DFT (r2SCAN) predicts that Li$_2$MgZnTi$_{12}$N$_{16}$ [P4/mmm] has a net magnetisation per formula unit of 0.00 μB.
r2SCAN+rVV10 predicts that ThBr2F2 [Cmcm] has a net moment per formula unit of 0.00 μB.
DFT (r2SCAN) gives red lead [P4$_2$/mbc] a net moment per formula unit of 0.00 μB.
PBEsol+SOC predicts that USn [R-3m] (remark: another spin order may be lower) has a total spin moment per formula unit of 1.77 μB.